compound & space group & theory & unit-cell volume [Å³] & number of formula units Z \\
\hline
Mo1 Ni3 O6 & C2/m, #12 & r²SCAN+U & 444.4 & 4 \\